Calculated properties

hexagonal CuTa [P-6m2] (with the lattice vectors of TaAl) was studied in DFT-LDA, where its near-Fermi-level density of states (DOS, window half-width ≈ 0.2 eV) equals 0.678 states/eV per atom, its Fermi velocity averaged over the Fermi surface equals 4.143 10⁵ m/s, its Drude ħω_p (rms average over x, y and z) equals 4.692 eV, its ab-plane unscreened plasma frequency equals 4.766 eV, its ω_p ∥ c equals 4.543 eV and its direction-averaged ρλ equals 10.96 10⁻¹⁶ Ω m².
Ba2Sb2Se5 [P21] was studied in r2SCAN+rVV10, where its effective mass m_n* for electrons 2° away from the a axis equals 0.21 m_e, its effective mass of electrons along the crystallographic b axis equals 1.6 m_e and its m_e* at 2° from the ab-plane normal equals 2.6 m_e.